DFT results

[DFT (r2SCAN)] MgPt5Si [P4/mmm, #123]: average partial charge on magnesium by Bader partitioning = 1.67 e, average partial charge on platinum by Bader partitioning = -0.66 e, average partial charge on silicon by Bader partitioning = 1.63 e
[r2SCAN+rVV10] GdYCBr2 [P3m1]: average partial charge on gadolinium by Bader partitioning = 1.77 e, average partial charge on yttrium by Bader partitioning = 1.90 e, average partial charge on carbon by Bader partitioning = -2.23 e, average partial charge on bromine by Bader partitioning = -0.72 e
[r2SCAN+U+rVV10] NaVBr4 [P-1, #2]: average partial charge on sodium by Bader partitioning = 0.86 e, average partial charge on vanadium by Bader partitioning = 1.63 e, average partial charge on bromine by Bader partitioning = -0.62 e
[DFT (r2SCAN)] BaNb2F12 [P1]: average partial charge on barium by Bader partitioning = 1.80 e, average partial charge on niobium by Bader partitioning = 3.15 e, average partial charge on fluorine by Bader partitioning = -0.67 e